Simulation summary

orthorhombic BaY2NiO5 (barium yttrium nickel oxide) (Immm, orthorhombic) / HSE06 / free path beyond which half of the heat is carried at 300 K by the Boltzmann equation in HSE06: 6.3 nm / share of the heat-carrying phonons' scattering that is by four-phonon collisions at 300 K by the Boltzmann equation in HSE06: 15.0 %
Hf(0001) on BeO(10−10) (wurtzite structure) / r2SCAN+rVV10 (remark: this method failed a lab check: a work of adhesion's change between two substrates) / work of separation: 1.21 J/m² / work of adhesion (at most twice the metal's surface energy): 1.21 J/m² / contact angle: 116 degrees
Si0.863N0.138:H glass (20 at.% H, mass density 2.355 g cm⁻³) / r2SCAN+rVV10 (remark: a learned potential made the glass; this method failed its lab check; its conductivities tend to be low) / Allen-Feldman thermal conductivity (100 K): 0.390 W/(m K) / Allen-Feldman thermal conductivity (150 K): 0.518 W/(m K) / Allen-Feldman thermal conductivity (200 K): 0.596 W/(m K) / Allen-Feldman thermal conductivity (250 K): 0.644 W/(m K) / Allen-Feldman thermal conductivity (400 K): 0.711 W/(m K) / Allen-Feldman thermal conductivity (500 K): 0.730 W/(m K)
monoclinic SrBiGaO5 (strontium bismuth gallium oxide) (C2/c, monoclinic) / r²SCAN / field gradient Vzz (Sr): 13.0 ×10²¹ V/m² / field gradient's asymmetry (Sr): 0.26 / quadrupole coupling size (Sr): 96.0 MHz / highest NQR line (Sr): 15.9 MHz / field gradient Vzz (Bi): -7.25 ×10²¹ V/m² / field gradient's asymmetry (Bi): 0.91
orthorhombic La2Fe2S5 (lanthanum iron sulfide) (Cmc21, orthorhombic) / r²SCAN / rms displacement along one axis at 0 K (La): 0.036 Å / rms displacement along one axis at 0 K (Fe): 0.051 Å / rms displacement along one axis at 0 K (S): 0.053 Å
Sr2Zn4Ga3Sn (P-4m2) / HSE06 (remark: doubtful: it includes the strain energy of another functional's geometry) / energy of formation: -0.4 eV/atom
orthorhombic Sr3Pd4Sb4 (strontium palladium antimonide) (Pmmm, orthorhombic) / r2SCAN+rVV10 / plasma frequency: 3.21 eV / rms Fermi velocity: 5.88 ×10⁵ m/s / resistivity times mean free path: 29.4 ×10⁻¹⁶ Ω m² / lowest plasma frequency: 2.90 eV / highest plasma frequency: 3.73 eV / resistivity times mean free path along best axis: 22.7 ×10⁻¹⁶ Ω m²
cubic TbCu3Fe4O12 (terbium copper iron oxide) (Im-3, cubic) / r2SCAN+U / isochoric specific heat at 298 K: 0.497 J/(g K)
Mn6O11F (P1) / HSE06 / calculated band gap: 1.5 eV
cubic Y2O3 (Ia-3), Ge on Y's site next to Si on Y's site / PBE0 (remark: the host may rearrange around Ge_Y–Si_Y(+4)) / transition level above valence band (+4/+3): 0.59 eV
monoclinic La2Cr2Ge2N (C2/m, monoclinic) / r²SCAN / quadrupole coupling size (Cr): 12.4 MHz / highest NQR line (Cr): 6.45 MHz / field gradient Vzz (Ge): 11.3 ×10²¹ V/m² / field gradient's asymmetry (Ge): 0.19 / quadrupole coupling size (Ge): 53.5 MHz / highest NQR line (Ge): 8.90 MHz
monoclinic Sr-Rh-Zn compound Sr2RhZn2 (C2/m, monoclinic) / r²SCAN / colour CIELAB (L*): 80 / colour CIELAB (a*): -2 / colour CIELAB (b*): 3 / colour CIELAB (C*): 3
rhombohedral Na2ScReO6 (sodium scandium rhenium oxide) (R-3, rhombohedral) / r2SCAN with spin–orbit coupling / valence spin splitting: 0.00 meV / valence spin splitting coefficient α: 0.00 eV Å / conduction spin splitting: 0.00 meV / conduction spin splitting coefficient α: 0.00 eV Å
tetragonal Zr2Co2SnTe (zirconium cobalt tin telluride) (P-4m2, tetragonal), temperature: 300 / Boltzmann equation in r2SCAN+rVV10 / mean lattice thermal conductivity in r2SCAN with dispersion forces at 300 K: 20.5 W/(m K) / lattice thermal conductivity in its worst direction at 300 K by the Boltzmann equation in r2SCAN: 20.36 W/(m K) / ratio of the best direction's lattice thermal conductivity to the worst's at 300 K by the Boltzmann equation in r2SCAN: 1.02 / mean width of the phonons, as a share of their frequency, at 300 K by the Boltzmann equation in r2SCAN: 0.48 % / share of the lattice thermal conductivity that is tunnelling between modes at 300 K by the Boltzmann equation in r2SCAN: 0.89 %
trigonal RbTlCdCl6 (rubidium thallium cadmium chloride) (P312, trigonal) / r2SCAN+rVV10 / distance to the next valence band: 0.00 eV
monoclinic ordered CuGaSe0.5S1.5 (C2, monoclinic), Si dopant on a Ga site (Si_Ga) / HSE06 / transition level above valence band (+1/0): 1.91 eV / transition level below conduction band (+1/0): 0.02 eV